- magnesium tin cadmium sulfide (Mg2SnCdS4) (C2/m), on the lattice of Mg2SnCdSe4: HSE calculated smallest direct gap 2.472 eV